Calculated properties

* RbInSe2O6 (space group Pnma, no. 62): r2SCAN computed direct gap E_g^dir 3.89 eV
* Ba3Ti20O40 (space group C2/m): r²SCAN+U Ba 5p electron count per atom (filled states) 5.9, normalized first moment of the occupied Ba 5p projected density of states about the VBM -13.50 eV, Ti 3d electron count per atom (filled states) 1.9, normalized first moment of the occupied Ti 3d projected density of states about the VBM -5.33 eV, O 2p electron count per atom (filled states) 5.0, normalized first moment of the occupied O 2p projected density of states about the VBM -5.00 eV
* GaAg5Mg (space group P4/mmm, no. 123): r2SCAN magnitude of C_Q(Ga) 9.97 MHz, Ga NQR frequency ν_NQR (highest line) 4.98 MHz
* IrPt2Sn4 (space group R-3m): r2SCAN DOS within ~0.2 eV of E_F 0.325 states/eV per atom
* Rb3YF6 (space group Fm-3m), (110) surface, ending in 2 F over Rb3YF2, from the bulk band edges: HSE06 surface electron affinity 0.99 eV
* Rh(001) on a wurtzite-structured GaN(11−20) substrate: r²SCAN+rVV10 (remark: this method failed its lab check) interface separation energy 2.60 J/m², effective work of adhesion min(W_sep, 2γ_metal) 2.60 J/m², contact angle 99 deg
* CdAgSeF (space group P4/nmm, no. 129): optB88-vdW DOS within ~0.2 eV of E_F 0.139 states/eV per atom
* Pd2Ca3Ge4 (space group C2/m, no. 12): r2SCAN lightness (L*) 73, a* 5, CIELAB b* -2, CIE 1976 a,b chroma 5
* sodium uranate(V) (NaUO3) (space group Pm-3m, no. 221): PBEsol bulk modulus 142 GPa
* GaMgLa2S5 (space group Cmc2_1, no. 36): r2SCAN plasma energy 2.31 eV, root mean square (RMS) electron velocity on the Fermi surface 4.64 ×10⁵ m/s, resistivity–mean free path product (ρλ) 46.7 ×10⁻¹⁶ Ω m², lowest free-carrier plasma energy 0.52 eV, ω_p,max 3.75 eV, ρλ product along the best axis 18.0 ×10⁻¹⁶ Ω m²
* PbS(110)/SrZrN2(10-14) junction: r²SCAN+rVV10 with HSE06 band edges VBM of the film relative to the substrate 0.181 eV, CBM of the film relative to the substrate -0.523 eV
* Fr2InI6O18 (space group R-3, no. 148): r2SCAN Fermi-level density of states g(E_F) in the presence of SOC 0.41 per eV per atom
* titanium monoarsenide (TiAs) (space group P6_3/mmc, no. 194), (10-10) facet: r2SCAN γ_surf 1.16 J/m²
* zincblende magnesium selenide, biaxially strained by -1.2% in the (111) plane: MVS computed band gap 4.04 eV; vs measured: unstrained MgSe (zincblende, F-43m): band gap = 4.0 eV
* needle-like strontium hafnium selenide: DD-r²SCANH with spin-orbit coupling computed band gap 1.10 eV
* Ag3CuCa4 (space group Pmm2, no. 25): r2SCAN elastic tensor component C11 46.4 GPa, elastic tensor component C12 32.7 GPa, elastic tensor component C13 28.8 GPa, elastic tensor component C22 61.6 GPa, elastic tensor component C23 33.5 GPa, elastic tensor component C33 56.5 GPa
* Cu2TlBr8 (space group P-1, no. 2): r²SCAN+rVV10 energy above the hull (EAH) 64 meV atom⁻¹, E_coh 2.42 eV/atom, mass density 5.12 g cm⁻³, SOC-corrected formation energy -0.368 eV/atom
* Co2MgLaGe2 (space group P4mm, no. 99): r2SCAN ΔH_f -0.40 eV/atom
* NbNaOCl4 (space group C2, no. 5): r²SCAN+rVV10 shifted to the HSE06 gap direct-transition absorption onset at α = 1 × 10⁴ cm⁻¹ 3.65 eV, computed E_onset − E_g 0.11 eV, direct-transition absorption onset at α = 10 × 10⁴ cm⁻¹ 3.86 eV, α at 589 nm (direct transitions only) 0.00 per μm, ideal PCE at 0.5 μm absorber thickness (direct transitions only) 0.7 %
* Au2Pd3Y (space group Cmmm, no. 65): r2SCAN imaginary part of the interband dielectric function at 0.5 eV 27, imaginary part of the interband dielectric function at 0.75 eV 18, imaginary part of the interband dielectric function at 1 eV 23, imaginary part of the interband dielectric function at 1.25 eV 20, imaginary part of the interband dielectric function at 1.5 eV 20, imaginary part of the interband dielectric function at 2 eV 17
* magnesium hexafluorostannate (MgSnF6) (space group P312, no. 149): r2SCAN electron effective mass m* 0.64 mₑ
* Rh2GdB2C (space group I4/mmm, no. 139): r2SCAN saturation magnetization 1.10 T, spin polarization P at the Fermi energy 2 %
* rocksalt tantalum(IV) carbide, +1.6% (001) biaxial strain, out-of-plane dimension fixed: PBEsol frequency of the lowest Γ-point optical mode (negative values denote imaginary frequencies) 508.7 cm-1
* tribarium diarsenate (Ba3(AsO4)2) (space group R-3m, no. 166), electron carriers: r²SCAN + spin-orbit coupling Seebeck coefficient at 600 K and a carrier concentration of 1e+18 cm⁻³ -477 μV K⁻¹, Seebeck coefficient at 600 K and a carrier concentration of 1e+19 cm⁻³ -282 μV K⁻¹, Seebeck coefficient at 600 K and a carrier concentration of 1e+20 cm⁻³ -113 μV K⁻¹